Calculated properties

Task: estimate the hybrid DFT (HSE06) result for InGa2BP4 in R3m.
Answer: volume of the unit cell (hexagonal axes, Z = 3) 465.5 Å³